Q: What does DFT-r2SCAN give for orthorhombic Zr$_{3}$SnN in Cmcm?
A: The plasma frequency is 3.39 eV, the rms Fermi velocity is 4.54 ×10⁵ m/s, the resistivity times mean free path is 20.1 ×10⁻¹⁶ Ω m², the lowest plasma frequency is 2.23 eV, the highest plasma frequency is 4.80 eV and the resistivity times mean free path along best axis is 10.4 ×10⁻¹⁶ Ω m².

Q: What does DFT-r2SCAN give for Y2CuIn in P4/mmm?
A: The plasma frequency is 3.97 eV, the rms Fermi velocity is 4.86 ×10⁵ m/s, the resistivity times mean free path is 15.7 ×10⁻¹⁶ Ω m², the lowest plasma frequency is 3.77 eV, the highest plasma frequency is 4.07 eV and the resistivity times mean free path along best axis is 15.0 ×10⁻¹⁶ Ω m².

Task: estimate the DFT-r2SCAN result for LaNi3AuGa in P2/m.
Answer: plasma frequency 4.04 eV, rms Fermi velocity 4.15 ×10⁵ m/s, resistivity times mean free path 13.3 ×10⁻¹⁶ Ω m², lowest plasma frequency 3.19 eV, highest plasma frequency 4.41 eV and resistivity times mean free path along best axis 11.1 ×10⁻¹⁶ Ω m²

Q: What does DFT-r2SCAN give for tetragonal La$_{2}$Ag$_{3}$ZnIn$_{4}$ in P$\bar{4}$m2?
A: The plasma frequency is 4.60 eV, the rms Fermi velocity is 6.27 ×10⁵ m/s, the resistivity times mean free path is 15.3 ×10⁻¹⁶ Ω m², the lowest plasma frequency is 3.90 eV, the highest plasma frequency is 4.92 eV and the resistivity times mean free path along best axis is 13.7 ×10⁻¹⁶ Ω m².

Task: estimate the DFT-r2SCAN result for monoclinic Nb$_{2}$NiGe in P2$_{1}$/m.
Answer: plasma frequency 3.23 eV, rms Fermi velocity 2.79 ×10⁵ m/s, resistivity times mean free path 14.7 ×10⁻¹⁶ Ω m², lowest plasma frequency 2.69 eV, highest plasma frequency 4.06 eV and resistivity times mean free path along best axis 9.62 ×10⁻¹⁶ Ω m²

Task: estimate the DFT-r2SCAN result for tetragonal Ti$_{2}$AlSn in P4/mmm.
Answer: plasma frequency 4.06 eV, rms Fermi velocity 4.23 ×10⁵ m/s, resistivity times mean free path 13.3 ×10⁻¹⁶ Ω m², lowest plasma frequency 3.57 eV, highest plasma frequency 4.29 eV and resistivity times mean free path along best axis 12.1 ×10⁻¹⁶ Ω m²

Q: What does r2SCAN+rVV10 give for AuMo6Se6 in C2/m?
A: The plasma frequency is 1.44 eV, the rms Fermi velocity is 2.02 ×10⁵ m/s, the resistivity times mean free path is 61.4 ×10⁻¹⁶ Ω m², the lowest plasma frequency is 0.58 eV, the highest plasma frequency is 2.06 eV and the resistivity times mean free path along best axis is 38.9 ×10⁻¹⁶ Ω m².

Task: estimate the DFT-r2SCAN result for PtGe2 in P21/c.
Answer: plasma frequency 4.87 eV, rms Fermi velocity 6.51 ×10⁵ m/s, resistivity times mean free path 14.5 ×10⁻¹⁶ Ω m², lowest plasma frequency 4.12 eV, highest plasma frequency 5.63 eV and resistivity times mean free path along best axis 11.6 ×10⁻¹⁶ Ω m²

Task: estimate the DFT-r2SCAN result for monoclinic Cr$_{2}$Mn$_{4}$Zn$_{3}$N$_{3}$ in C2/c.
Answer: plasma frequency 1.43 eV, rms Fermi velocity 1.75 ×10⁵ m/s, resistivity times mean free path 48.0 ×10⁻¹⁶ Ω m², lowest plasma frequency 1.09 eV, highest plasma frequency 1.70 eV and resistivity times mean free path along best axis 38.1 ×10⁻¹⁶ Ω m²

Q: What does DFT-r2SCAN give for tetragonal Mg$_{3}$In$_{12}$Bi in P4/mmm?
A: The plasma frequency is 6.88 eV, the rms Fermi velocity is 10.6 ×10⁵ m/s, the resistivity times mean free path is 11.7 ×10⁻¹⁶ Ω m², the lowest plasma frequency is 6.06 eV, the highest plasma frequency is 7.25 eV and the resistivity times mean free path along best axis is 10.7 ×10⁻¹⁶ Ω m².

Q: What does DFT-r2SCAN give for monoclinic TiNi$_{4}$Ge in C2/m?
A: The plasma frequency is 3.75 eV, the rms Fermi velocity is 3.39 ×10⁵ m/s, the resistivity times mean free path is 12.8 ×10⁻¹⁶ Ω m², the lowest plasma frequency is 3.27 eV, the highest plasma frequency is 4.48 eV and the resistivity times mean free path along best axis is 9.00 ×10⁻¹⁶ Ω m².

Q: What does DFT-r2SCAN give for La2NiAu3Al4 in P-4m2?
A: The plasma frequency is 4.22 eV, the rms Fermi velocity is 4.82 ×10⁵ m/s, the resistivity times mean free path is 13.9 ×10⁻¹⁶ Ω m², the lowest plasma frequency is 2.75 eV, the highest plasma frequency is 4.79 eV and the resistivity times mean free path along best axis is 10.8 ×10⁻¹⁶ Ω m².

Task: estimate the DFT-r2SCAN result for tetragonal Ca$_{2}$MgIr$_{4}$Ge$_{3}$ in P$\bar{4}$m2.
Answer: plasma frequency 3.65 eV, rms Fermi velocity 5.26 ×10⁵ m/s, resistivity times mean free path 19.8 ×10⁻¹⁶ Ω m², lowest plasma frequency 3.47 eV, highest plasma frequency 3.73 eV and resistivity times mean free path along best axis 18.6 ×10⁻¹⁶ Ω m²

Task: estimate the DFT-r2SCAN result for tetragonal Au$_{7}$GeBi$_{2}$ in P$\bar{4}$m2.
Answer: plasma frequency 4.15 eV, rms Fermi velocity 6.05 ×10⁵ m/s, resistivity times mean free path 18.5 ×10⁻¹⁶ Ω m², lowest plasma frequency 2.71 eV, highest plasma frequency 4.70 eV and resistivity times mean free path along best axis 14.8 ×10⁻¹⁶ Ω m²

Q: What does DFT-r2SCAN give for orthorhombic IrPdSn$_{2}$ in Pmc2$_{1}$?
A: The plasma frequency is 4.18 eV, the rms Fermi velocity is 7.14 ×10⁵ m/s, the resistivity times mean free path is 21.2 ×10⁻¹⁶ Ω m², the lowest plasma frequency is 3.28 eV, the highest plasma frequency is 5.14 eV and the resistivity times mean free path along best axis is 15.3 ×10⁻¹⁶ Ω m².

Task: estimate the DFT-r2SCAN result for trigonal BaScOsO$_{6}$ in P312.
Answer: plasma frequency 0.57 eV, rms Fermi velocity 0.79 ×10⁵ m/s, resistivity times mean free path 126 ×10⁻¹⁶ Ω m², lowest plasma frequency 0.51 eV, highest plasma frequency 0.68 eV and resistivity times mean free path along best axis 90.0 ×10⁻¹⁶ Ω m²

Task: estimate the DFT-r2SCAN result for monoclinic Hf$_{3}$Co$_{2}$Pd$_{2}$As$_{4}$ in Pm.
Answer: plasma frequency 1.50 eV, rms Fermi velocity 1.81 ×10⁵ m/s, resistivity times mean free path 44.9 ×10⁻¹⁶ Ω m², lowest plasma frequency 1.18 eV, highest plasma frequency 1.77 eV and resistivity times mean free path along best axis 36.8 ×10⁻¹⁶ Ω m²

Task: estimate the DFT-r2SCAN result for monoclinic Pd$_{6}$Au$_{2}$Zn in C2/m.
Answer: plasma frequency 4.30 eV, rms Fermi velocity 3.94 ×10⁵ m/s, resistivity times mean free path 13.5 ×10⁻¹⁶ Ω m², lowest plasma frequency 3.82 eV, highest plasma frequency 4.87 eV and resistivity times mean free path along best axis 12.1 ×10⁻¹⁶ Ω m²

Task: estimate the DFT-r2SCAN result for Sc2Pt2Ga3Sn in Cm.
Answer: plasma frequency 3.63 eV, rms Fermi velocity 5.90 ×10⁵ m/s, resistivity times mean free path 23.8 ×10⁻¹⁶ Ω m², lowest plasma frequency 2.79 eV, highest plasma frequency 4.30 eV and resistivity times mean free path along best axis 17.4 ×10⁻¹⁶ Ω m²

Task: estimate the DFT-r2SCAN result for tetragonal HoNiSb$_{2}$ in P4/nmm.
Answer: plasma frequency 4.11 eV, rms Fermi velocity 5.17 ×10⁵ m/s, resistivity times mean free path 17.1 ×10⁻¹⁶ Ω m², lowest plasma frequency 2.64 eV, highest plasma frequency 4.67 eV and resistivity times mean free path along best axis 13.6 ×10⁻¹⁶ Ω m²

Task: estimate the DFT-r2SCAN result for tetragonal Ag$_{3}$Te in I4/mmm.
Answer: plasma frequency 3.12 eV, rms Fermi velocity 7.06 ×10⁵ m/s, resistivity times mean free path 38.2 ×10⁻¹⁶ Ω m², lowest plasma frequency 2.95 eV, highest plasma frequency 3.20 eV and resistivity times mean free path along best axis 36.2 ×10⁻¹⁶ Ω m²

Q: What does DFT-r2SCAN give for Ba2Au6ZnGa in R-3m?
A: The plasma frequency is 3.90 eV, the rms Fermi velocity is 6.24 ×10⁵ m/s, the resistivity times mean free path is 21.4 ×10⁻¹⁶ Ω m², the lowest plasma frequency is 3.33 eV, the highest plasma frequency is 4.15 eV and the resistivity times mean free path along best axis is 19.0 ×10⁻¹⁶ Ω m².

Q: What does DFT-r2SCAN give for hexagonal ordered MnAs$_{0.5}$P$_{0.5}$ in P$\bar{6}$m2?
A: The plasma frequency is 3.14 eV, the rms Fermi velocity is 3.66 ×10⁵ m/s, the resistivity times mean free path is 20.3 ×10⁻¹⁶ Ω m², the lowest plasma frequency is 3.10 eV, the highest plasma frequency is 3.16 eV and the resistivity times mean free path along best axis is 17.3 ×10⁻¹⁶ Ω m².

Q: What does DFT-r2SCAN give for Y4AlS3 in Cmmm?
A: The plasma frequency is 3.50 eV, the rms Fermi velocity is 5.34 ×10⁵ m/s, the resistivity times mean free path is 23.1 ×10⁻¹⁶ Ω m², the lowest plasma frequency is 2.88 eV, the highest plasma frequency is 4.01 eV and the resistivity times mean free path along best axis is 19.0 ×10⁻¹⁶ Ω m².